crystal  symmetry  system  functional  remark  result
copper zinc titanium sulfide Cu2ZnTiS4  I-42m, tetragonal  -  DFT-r2SCAN  signs depend on the cell's orientation  r41^el 2.56 pm/V; r63^el 2.97 pm/V
calcium lead hydride Ca3PbH2  Cmcm, orthorhombic  -  DFT-r2SCAN  -  elastic stiffness constant C11 58.8 GPa; elastic stiffness constant C12 19.5 GPa; elastic stiffness constant C13 25.5 GPa; elastic stiffness constant C22 58.5 GPa; elastic stiffness constant C23 23.8 GPa; elastic stiffness constant C33 81.6 GPa
HfZr5P6  C2/m  -  DFT-r2SCAN  -  Hf 5d partial density of states at the Fermi level per eV per Hf atom 0.55; Zr 4d partial density of states at the Fermi level per eV per Zr atom 0.74; P 3p partial density of states at the Fermi level per eV per P atom 0.11
T-YNbO4  -  Y 3d5/2 core electrons  DFT-HSE06  -  electron binding energy with the valence band edge Ev taken as zero 153.30 eV
SrHfO3  Pnma  interstitial H  DFT-HSE06  -  (−/+) level relative to the valence band maximum 4.25 eV; (−/+) level's depth below the conduction band minimum 1.61 eV
HfCrGa5  P4/mmm  -  DFT-r2SCAN  -  elastic stiffness constant C11 170 GPa; elastic stiffness constant C12 38.4 GPa; elastic stiffness constant C13 77.9 GPa; elastic stiffness constant C33 142 GPa; elastic stiffness constant C44 60.3 GPa; elastic stiffness constant C66 50.7 GPa
ordered Hg0.5Zn0.5S  P-4m2, tetragonal  (001)-oriented surface, outermost layer half a plane of Hg, subsurface S, from the bulk band edges  DFT-r2SCAN  -  CBM depth below vacuum 4.66 eV
Nb4Tl2C3  P-3m1  (0001) surface  r2SCAN+rVV10  -  work function Φ 4.36 eV
tantalum telluride TaTe3  P2_1/m, monoclinic  -  r2SCAN+rVV10  -  mean net atomic charge of Ta from Bader analysis 1.38 e; mean net atomic charge of Te from Bader analysis -0.46 e
C26H18Br4CuN4O2  P-1, triclinic  -  r2SCAN+rVV10  -  Cu magnetic moment 0.54 Bohr magnetons
AgAuCuSbSe4  P222  on the lattice of AgAuCuSbTe4  PET-MAD-S 1.6 (machine-learned potential)  -  lowest zone-center optical phonon frequency (negative if imaginary) -39.27 cm-1
C18H15Cl3O2  P-1, triclinic  -  r2SCAN+rVV10  -  calculated energy band gap 2.57 eV
Fr2PCl7  Fm-3m  -  r2SCAN+rVV10 shifted to the HSE06 gap  -  static refractive index n(0) 2.11; high-frequency relative permittivity 4.44; 589 nm refractive index 2.59; direct absorption onset at α = 1 μm⁻¹ 2.33 eV; calculated absorption onset energy minus bandgap 0.46 eV; direct absorption onset at α = 10 μm⁻¹ 2.44 eV
Au(001) on ZnF2(110) (rutile structure)  -  -  r2SCAN+rVV10  this method failed a lab check: a work of adhesion's change between two substrates  ideal work of separation (W_sep) 0.550 J/m²; work of adhesion (lesser of the work of separation and twice the metal surface energy) 0.553 J/m²; contact angle θ 127 °
Ca-Pt-Ag compound Ca6PtAg5  Cmmm, orthorhombic  -  DFT-r2SCAN  -  resistivity × MFP, worst axis 11.6 ×10⁻¹⁶ Ω m²
LiCdBO3  P-6, hexagonal  -  DFT-r2SCAN  -  Kurtz–Perry effective second-harmonic generation coefficient dKP 2.25 pm/V; largest second-harmonic generation d coefficient for all-parallel polarisations 3.26 pm/V; Miller's delta 0.227 pm/V